First-principles data

Q: What does r2SCAN+rVV10 with HSE06 band edges give for Se on As's site in orthorhombic SiAs2 (Pbam) (site 4h at 0.05 0.89 0.5, in the growth that favours it most) (remark: further charges may be stable)?
A: The formation energy with Fermi level at valence band top (charge +1) is 0.16 eV and the formation energy with Fermi level at valence band top (charge -1) is 3.02 eV.